Computed values

Task: estimate the DFT (r2SCAN) result for LaCuW2O8 (P-1, No. 2).
Answer: elastic modulus c45 7.4 GPa, elastic modulus c46 0.3 GPa and elastic modulus c56 2.7 GPa

Task: estimate the DFT (r2SCAN) result for Y3RhPt2In2Sn (Amm2, No. 38).
Answer: elastic modulus c44 44.6 GPa, elastic modulus c55 54.6 GPa and elastic modulus c66 55.5 GPa

Task: estimate the DFT (r2SCAN) result for BaCuGe2 (Cmcm, No. 63).
Answer: elastic modulus c44 54.3 GPa, elastic modulus c55 37.5 GPa and elastic modulus c66 41.3 GPa

Task: estimate the DFT (r2SCAN) result for Zr3CBi (Cmcm, No. 63).
Answer: elastic modulus c11 217 GPa, elastic modulus c12 97.0 GPa, elastic modulus c13 88.5 GPa, elastic modulus c22 127 GPa, elastic modulus c23 106 GPa and elastic modulus c33 256 GPa

Q: What does DFT (r2SCAN) give for HfPt6Sb (P4/mmm, No. 123)?
A: The elastic modulus c11 is 304 GPa, the elastic modulus c12 is 183 GPa, the elastic modulus c13 is 179 GPa, the elastic modulus c33 is 288 GPa, the elastic modulus c44 is 52.1 GPa and the elastic modulus c66 is 82.7 GPa.

Q: What does DFT (r2SCAN) give for LaIrSbO (P4/nmm)?
A: The elastic modulus c11 is 193 GPa, the elastic modulus c12 is 80.2 GPa, the elastic modulus c13 is 68.8 GPa, the elastic modulus c33 is 93.4 GPa, the elastic modulus c44 is 49.0 GPa and the elastic modulus c66 is 78.7 GPa.

Q: What does DFT (r2SCAN) give for langasite-type Ca3Al3TaSi2O14?
A: The elastic modulus c11 is 165 GPa, the elastic modulus c12 is 74.6 GPa, the elastic modulus c13 is 80.3 GPa, the elastic modulus c33 is 241 GPa, the elastic modulus c44 is 51.3 GPa and the elastic modulus c14 is -1.0 GPa.

Task: estimate the DFT (r2SCAN) result for Sr3TiGe2O9 (P-3m1, No. 164).
Answer: elastic modulus c11 376 GPa, elastic modulus c12 108 GPa, elastic modulus c13 94.6 GPa, elastic modulus c33 389 GPa, elastic modulus c44 121 GPa and elastic modulus c14 19.1 GPa

Task: estimate the r2SCAN+rVV10 result for C12H10ClIN2 (P-1, No. 2).
Answer: elastic modulus c24 3.6 GPa, elastic modulus c25 1.2 GPa, elastic modulus c26 0.8 GPa, elastic modulus c34 8.0 GPa, elastic modulus c35 -1.2 GPa and elastic modulus c36 0.1 GPa

Task: estimate the DFT (r2SCAN) result for Sr2Mg12Sn7 (P-6, No. 174).
Answer: elastic modulus c11 90.2 GPa, elastic modulus c12 26.4 GPa, elastic modulus c13 21.5 GPa, elastic modulus c33 91.6 GPa and elastic modulus c44 21.1 GPa

Task: estimate the r2SCAN+rVV10 result for C4H10CaN2O5 (P-1, No. 2).
Answer: elastic modulus c24 7.0 GPa, elastic modulus c25 -0.4 GPa, elastic modulus c26 8.5 GPa, elastic modulus c34 -1.6 GPa, elastic modulus c35 1.8 GPa and elastic modulus c36 3.5 GPa

Task: estimate the DFT (r2SCAN) result for Ba5SrGa4 (C2/m).
Answer: elastic modulus c44 7.7 GPa, elastic modulus c55 9.1 GPa, elastic modulus c66 11.5 GPa, elastic modulus c15 -7.2 GPa, elastic modulus c25 1.7 GPa and elastic modulus c35 -5.8 GPa